DFT results

Within r2SCAN+SOC, rhombohedral PtSe<sub>2</sub> in #166 (remark: The undoped crystal's own electrons and holes change the coefficient by 10 μV/K or more up to 10¹⁹ per cm³ at 300 K, up to 10²⁰ at 600 K and up to 10²⁰ at 900 K, and the second set's often at heavier doping and lower temperature too. Those values, of which some even have their sign reversed, hang on the gap, and on giving electrons and holes the same relaxation time. r2SCAN usually makes a gap too narrow. HSE06 gives these bands a gap of 0.46 eV) is found to have a S (undoped, 300 K) of -226 uV/K, a S (undoped, 600 K) of -154 uV/K and a S (undoped, 900 K) of -130 uV/K.
ZnSeO3 in Pbca was studied in DFT-r2SCAN, where its temperature derivative of thermal pressure in the a direction at 300 K equals 2.8 MPa/K, its temperature derivative of thermal pressure in the b direction at 300 K equals 1.7 MPa/K and its ∂P<sub>c</sub>/∂T at constant strain at 300 K equals 1.2 MPa/K.
Within r2SCAN with HSE06 band edges, ytterbium on the magnesium site (Yb<sub>Mg</sub>) in akimotoite (MgSiO<sub>3</sub>) is found to have an E<sub>ZPL</sub> (hole capture, initial charge 0) of 4.67 eV, a reorganization energy for hole capture by the q = 0 defect of 1.00 eV, an avg. phonon energy (h⁺ capture at q = 0) of 91 meV, a lower-bound Huang-Rhys factor for capture of a hole by the defect with charge 0 of 11.1, a classical barrier for nonradiative hole capture in charge state 0 of 3.35 eV and an E<sub>em</sub> (radiative h⁺ capture, initial charge 0) of 3.67 eV.
Within r2SCAN+rVV10, Ba3CaU2S9 in P-3m1 is found to have a ΔE<sub>hull</sub> of 40 meV/atom, a crystal binding energy relative to isolated atoms of 5.29 eV per atom, a theoretical density of 4.81 g/cm^3 and a spin-orbit-corrected formation energy per atom of -2.065 eV per atom.
Within r2SCAN+rVV10 and r2SCAN, rhombohedral ordered MgTe<sub>0.75</sub>Se<sub>0.25</sub> in #160 is found to have an electron Fröhlich parameter α<sub>e</sub> of 0.627, an electron polaron binding energy E<sub>p</sub> of 23 meV, a polaron mass for electrons of 0.26 m_e and an average energy of the polar longitudinal-optic modes of 37 meV.
Within r2SCAN+rVV10, guanajuatite (Bi<sub>2</sub>Se<sub>3</sub>) is found to have a mean onsite force constant of the bismuth atoms of 86 N/m and a mean onsite force constant of the selenium atoms of 82 N/m.
Within r2SCAN+rVV10, monoclinic Ca<sub>6</sub>Al<sub>2</sub>O in #12 (remark: the magnetic order is undecided) is found to have a magnetic moment of 0.1 Bohr magnetons per atom.
monoclinic KFePO<sub>4</sub> in #14 was studied in r2SCAN+U, where its conduction-band effective mass equals 12.00 m_e.
Within DFT-HSE06, antisite nitrogen on the fluorine sublattice (N<sub>F</sub>) in monoclinic Y(CN<sub>2</sub>)F in #11 is found to have a (2+/+) thermodynamic transition level above the valence band edge of 0.07 eV, a (2+/+) thermodynamic transition level below the conduction band edge of 4.49 eV, a (+/0) thermodynamic transition level above the valence band edge of 1.43 eV, a (+/0) thermodynamic transition level below the conduction band edge of 3.13 eV, a (0/-) thermodynamic transition level above the valence band edge of 2.60 eV and a (0/-) thermodynamic transition level below the conduction band edge of 1.96 eV.
Within DFT-r2SCAN, Ruddlesden–Popper Ba<sub>3</sub>Sn<sub>2</sub>O<sub>7</sub> is found to have a ΔE<sub>hull</sub> of 0.0 meV/atom, a crystal binding energy relative to isolated atoms of 5.26 eV per atom, a theoretical density of 6.81 g/cm^3 and a spin-orbit-corrected formation energy per atom of -2.548 eV per atom.
Ba2Pd3Ga4Ge in P-4m2 was studied in DFT-r2SCAN, where its optical dielectric constant (real part, 633 nm) equals -12 and its Im(ε) at 633 nm equals 18.
orthorhombic Sr<sub>2</sub>GaSbTe<sub>5</sub> in #36 was studied in r2SCAN+rVV10, where its m*<sub>DOS</sub> (electrons) equals 0.21 m_e, its conduction-band effective DOS at 300 K equals 2.4e+18 per cm³, its energy offset of the second conduction band from the first equals 0.59 eV, its effective mass of a hole (m*<sub>h</sub>) equals 0.40 m_e, its m*<sub>DOS</sub>,h equals 0.72 m_e and its effective density of states in the valence band at 300 K equals 1.5e+19 per cm³.